Q: What does a thermal average over PBEsol's bands (fitted to HSE06's) give for zinc-blende magnesium monosulfide?
A: The conduction-band conductivity mass m*_σ based on HSE06 band energies is 0.291 m₀.